- 2H-barium nickelate: HSE06 (remark: with a line 67% as strong at 463 cm⁻¹) ω of the strongest Raman mode in HSE06 667 cm-1